Simulation summary

HSE06 gives ZrHfSi (P6₃/mmc) a unit-cell volume (6 atoms) of 111.0 Å³ and a volume per atom of 18.49 Å³.

PET-MAD-S 1.6 (machine-learned potential) gives PdCuAgGe (F4̄3m) a unit cell volume of 234.7 Å³ and a number of formula units Z of 4.

r2SCAN predicts that ThBaP₂ (R3̄m) has a unit cell volume (hexagonal axes) of 360.7 Å³, a number of formula units Z of 3 and a volume per atom of 30.06 Å³.

PET-OMAD-S (machine-learned potential) predicts that Cu2GaBSi2 (P-6m2) has a cell volume of 81.36 Å³ and a number of atoms in the cell of 6.

HSE06 gives W2Si (P-3m1) a volume of the unit cell (3 atoms) of 44.19 Å³ and a volume per atom of 14.73 Å³.

AM05 predicts that Ti₂PbCaO₆ (P4/mmm) has a cell volume V (Z = 1) of 118.2 Å³.

PBE predicts that AlGaSb₂ (P3m1) has a conventional cell volume of 120.5 Å³, a number of atoms in the cell of 4 and a volume per atom of 30.12 Å³.

r2SCAN predicts that Al₂MgSe₃S (Cm) has a cell volume V of 341.0 Å³ and a number of atoms in the cell of 14.

r2SCAN gives Fe6Co2NiPd3 (C2/m) (remark: doubtful: it relaxed to a cell whose proportions differ from the given one's by over 8%) a volume of the unit cell (24 atoms) of 304.2 Å³.

r²SCAN+D4 predicts that AgSi₂P₃ (Cm) has a cell volume V of 230.0 Å³ and a number of atoms in the cell of 12.

r2SCAN predicts that Zn₄SrSi₃ (P4/mmm) has a unit cell volume (8 atoms) of 144.6 Å³ and a volume per atom of 18.08 Å³.

PET-MAD-S 1.6 (machine-learned potential) gives PtAsS (P2₁3) a unit cell volume (Z = 4) of 215.3 Å³.